Zr₃O [No. 155] | PBEsol | unit cell volume (hexagonal axes) 850.8 Å³ | number of formula units Z 12
Ti₃C₂Si MAX phase | HSE06 | unit cell volume (Z = 2) 141.8 Å³
NaNbS2 [P63/mmc] | r2SCAN+rVV10 | unit cell volume 140.7 Å³ | number of atoms in the cell 8
GaPd₂LaGe [No. 129] | r²SCAN | unit cell volume 194.8 Å³ | number of atoms in the cell 10 | volume per atom 19.48 Å³
Al2PBi [R-3m] | PBEsol | unit cell volume (hexagonal axes, 12 atoms) 245.7 Å³
IrSi₂ [No. 225] | WC | unit cell volume 184.2 Å³ | number of formula units Z 4
GeSi3O8 [P2/m] | CHGNet 0.3.0 (machine-learned potential) | unit cell volume 101.5 Å³ | number of atoms in the cell 12 | volume per atom 8.457 Å³
perite (BiPbO₂Cl) | vdW-DF2 | unit cell volume 438.0 Å³ | number of formula units Z 4 | volume per atom 21.90 Å³